Simulation summary

| compound | space group | theory | result |
|---|---|---|---|
| Y4P3Bi | Pm-3m | MACE-MPA-0 (machine-learned potential) | unit cell volume (Z = 1) 200.9 Å³ |
| HfTiMnC | P4/mmm | r2SCAN meta-GGA | cell volume 113.8 Å³; number of formula units Z 2 |
| ZrO2 | Pca21 | SevenNet-0 (machine-learned potential) | cell volume 141.4 Å³; number of atoms in the cell 12; volume per atom 11.78 Å³ |
| YMnVSi2 | I-4m2 | PET-OMat-S (machine-learned potential) | cell volume 158.3 Å³; number of formula units Z 2 |
| Cs2Hf4O9 | C2/m | r2SCANh | unit cell volume 1034 Å³; number of atoms in the cell 60 |
| Mn3Ir4 | I4/mmm | r2SCAN meta-GGA | conventional cell volume 191.5 Å³; number of formula units Z 2 |
| wurtzite AlAs | P63mc | DFT (PBEsol) | cell volume (4 atoms) 91.67 Å³; volume per atom 22.92 Å³ |
| La2Ru3CoGa4 | P-4m2 | HSE06 hybrid DFT | unit cell volume (10 atoms) 184.7 Å³ |
| PdPt5Ge3 | Amm2 | HSE06 hybrid DFT | volume of the unit cell (18 atoms) 274.5 Å³ |
| LiYbSe2 | R-3m | r2SCAN meta-GGA | unit cell volume (hexagonal axes, 12 atoms) 265.9 Å³ |
| InSbS | Cm | DFT-LDA | cell volume V (Z = 4) 311.6 Å³ |
| Fe7Ge3 | C2/m | r2SCAN meta-GGA | unit-cell volume 251.2 Å³; number of formula units Z 2 |
| Y2SiGe | Amm2 | HSEsol | cell volume 172.4 Å³; number of formula units Z 2 |
| Er2Al | Pnma | r2SCAN meta-GGA | conventional cell volume 303.8 Å³; number of formula units Z 4 |
| La7Bi3N2 | Cmmm | r2SCAN+D4+SOC | volume of the conventional unit cell (24 atoms) 665.4 Å³ |
| GdFe15InSi15O48 | P1 | r2SCAN+U | volume of the conventional unit cell 892.8 Å³; number of formula units Z 1; volume per atom 11.16 Å³ |